Computed values

r2SCAN gives BaSrPH in Amm2 an E_g (r2SCAN, no SOC) of 1.47 eV.
r2SCAN predicts that Fe2RhAl3 in P4/mmm has an imaginary dielectric function ε_2 (interband only) at 0.5 eV of 83, an imaginary dielectric function ε_2 (interband only) at 0.75 eV of 41, an imaginary dielectric function ε_2 (interband only) at 1 eV of 35, an imaginary dielectric function ε_2 (interband only) at 1.25 eV of 27, an imaginary dielectric function ε_2 (interband only) at 1.5 eV of 20 and an imaginary dielectric function ε_2 (interband only) at 2 eV of 17.
r2SCAN+rVV10 gives TlRuH2F8 in C2/m a computed direct band gap of 1.74 eV and a bandgap calculated with spin–orbit coupling (SOC) of 1.72 eV.
HSE06 predicts that MgBe2ZnSe2S2 in P2 has a computed E_gap of 3.63 eV.
PBEsol gives Hf3NiN in Cmcm (remark: without LO-TO splitting) a top zone-centre optical mode of 521 1/cm.
r2SCAN gives BaCuMnSe3 (barium copper manganese selenide) in Cmcm an unsigned quadrupole coupling constant (QCC) of Cu of 7.46 MHz, a maximum copper nuclear quadrupole resonance (NQR) frequency of 3.82 MHz, a V_zz(Mn) of 1.55 ×10²¹ V/m², a Mn quadrupolar asymmetry parameter η_Q of 0.50, an unsigned quadrupole coupling constant (QCC) of Mn of 12.4 MHz and a maximum manganese nuclear quadrupole resonance (NQR) frequency of 3.56 MHz.
r2SCAN shifted to the HSE06 gap gives Cs2AmTe3O12 in R-3m a static refractive index n(0) of 1.87, a clamped-ion dielectric permittivity ε(∞) of 3.48, a n at 589 nm of 1.91, a birefringence Δn at long wavelengths of 0.083, a birefringence Δn at 589 nm of 0.105 and an Abbe value of 25.
HSE06 with spin–orbit coupling gives Ag5(PO4)Te in P4/nmm an undoped Seebeck coefficient at 900 K of -71 uV/K.
r2SCAN predicts that CoOs3 in P-6m2 has an incompressibility of 348 GPa.
r2SCAN with spin–orbit coupling predicts that holes in tetragonal scheelite BiVO4 in I41/a has a S (600 K, doping 1e+18 cm⁻³) of 765 uV/K, a S (600 K, doping 1e+19 cm⁻³) of 567 uV/K, a S (600 K, doping 1e+20 cm⁻³) of 369 uV/K and a S (600 K, doping 1e+21 cm⁻³) of 174 uV/K.
r2SCAN predicts that a (0 0 1)-oriented surface of YCuSb2 (yttrium copper antimonide) in P4/nmm (terminated by a half-occupied layer of Sb over Y) has a work function Φ of 4.80 eV.
r2SCAN+rVV10 gives non-crystalline Al2O3–SiO2 (35.1 mol% Al2O3, 64.9 mol% SiO2) (remark: a learned potential made the glass; this method failed its lab check; its conductivities tend to be low) an Allen-Feldman thermal conductivity at 300 K of 1.05 W m⁻¹ K⁻¹ and a thermal diffusivity at 300 K of 0.522 mm²/s.
r2SCAN predicts that PdIrO4 (palladium iridium oxide) in P2/m has a volumetric mass density of 9.41 g cm⁻³, a formation energy with respect to competing phases of -20 meV/atom, an E_coh of 4.48 eV atom⁻¹ and a density of states at the Fermi level of 0.18 per eV per atom.
r2SCAN predicts that CaPd2Sb2 (calcium palladium antimonide) in I4/mmm has a computed E_gap of 0.00 eV.
r2SCAN gives Ta2Nb3Mo intermetallic in Cmmm an imaginary dielectric function ε_2 (interband only) at 3 eV of 20 and an imaginary dielectric function ε_2 (interband only) at 5 eV of 21.
r2SCAN predicts that Ti3C2 (titanium carbide) in P-3m1 has an atomic volume of 12.1 Å³/atom.
r2SCAN predicts that a (1 0 1)-oriented surface of Sc3Si (scandium silicide) in P42/n has a work function Φ of 3.35 eV.
r2SCAN+rVV10 gives Ba2LaS3 in C2/m a free-carrier plasma energy without interband screening of 3.37 eV, a first (lowest) plasmon energy of 1.49 eV, an above-plasmon transparency window width of 1.99 eV, a solar absorptance α_s (opaque) of 66 %, a daylight transmission at 10 nm thickness of 93 % and a hyperbolic window width of 0.00 eV.
MS2 predicts that Zr2Sn intermetallic in P63/mmc (remark: doubtful: it includes the strain energy of another functional's geometry) has a formation energy from the elements of -0.60 eV atom⁻¹.
r2SCAN gives YHfGa6 intermetallic in P4/mmm an incompressibility of 88 GPa.
r2SCAN predicts that Sc4Pd2PtAg intermetallic in R-3m has an elastic constant C11 of 174 GPa, an elastic constant C12 of 91.4 GPa, an elastic constant C13 of 89.3 GPa, an elastic constant C33 of 176 GPa, an elastic constant C44 of 36.7 GPa and an elastic constant C14 of -2.5 GPa.
PBEsol gives Ca4Si2Se7S in Pm a lowest optical-branch frequency at the BZ center (negative for an imaginary mode) of 38.43 1/cm, a relative permittivity ε_r (electronic contribution, averaged over directions) of 6.301 and a static refractive index n(0) averaged over directions of 2.510.
r2SCAN+rVV10 gives SrGe2As2 in R-3m an imaginary dielectric function ε_2 (interband only) at 0.5 eV of 2.7, an imaginary dielectric function ε_2 (interband only) at 0.75 eV of 5.9, an imaginary dielectric function ε_2 (interband only) at 1 eV of 10, an imaginary dielectric function ε_2 (interband only) at 1.25 eV of 13, an imaginary dielectric function ε_2 (interband only) at 1.5 eV of 13 and an imaginary dielectric function ε_2 (interband only) at 2 eV of 15.
r2SCAN gives gadolinium manganite (GdMnO3) in Pnma a shear modulus of 73 GPa and a modulus of elasticity of 191 GPa.
r2SCAN gives LiHfNiAl intermetallic in F-43m a formation energy from the elements of -0.50 eV atom⁻¹.
r2SCAN gives RhPd3B2 (rhodium palladium boride) in Pm a free-carrier plasma energy without interband screening of 5.13 eV, a minimum Drude plasma frequency over polarization directions of 3.57 eV, a solar absorptance α_s (opaque) of 44 %, a daylight transmission at 10 nm thickness of 31 %, a hyperbolic window width of 0.00 eV and an absorptive part ε_2 of the interband dielectric function averaged from 800 to 2500 nm of 20.
r2SCAN predicts that W2MoCoB3 (tungsten molybdenum cobalt boride) in Cmcm has a ħω_p of 3.09 eV, a v_F,rms of 2.91 ×10⁵ m/s, a ρ·λ of 17.0 ×10⁻¹⁶ Ω m², an ω_p,min of 2.74 eV, a largest intraband plasma frequency of 3.38 eV and a resistivity × MFP along the best axis of 14.2 ×10⁻¹⁶ Ω m².
r2SCAN+rVV10 gives the (110) surface of Rb2PuCl5 in Pnma (ending in Cl over Cl) a sphere-integrated magnetisation of the outermost plutonium atoms of 4.68 μ_B.
r2SCAN+rVV10 predicts that hydrogen sulfide (H2S) in Pbcm has a minimum hydrogen–sulfur bond distance d_min of 1.35 Å.
r2SCAN+rVV10 gives non-crystalline HfO2–TiO2 (77 mol% HfO2, 23 mol% TiO2) (remark: a learned potential made the glass; this method failed its lab check; its conductivities tend to be low) an Allen-Feldman thermal conductivity at 300 K of 0.874 W m⁻¹ K⁻¹ and a thermal diffusivity at 300 K of 0.335 mm²/s.
r2SCAN predicts that Sr2PbTiO6 (strontium lead titanium oxide) in P21/c has an atomic volume of 13.2 Å³/atom.
r2SCAN+rVV10 gives Ibam SiSe2(010) on F-43m InAs(110) an ideal work of separation of 0.205 J/m2, a closest atomic contact across the interface of 3.25 Å and an interface dipole (ID) of -0.342 eV.